DFT results

| Formula | Space group | Functional | Magnetic moment [μB/formula unit] |
|---|---|---|---|
| Mg5O9H8 | P-3m1 | r2SCAN+rVV10 | 0.00 |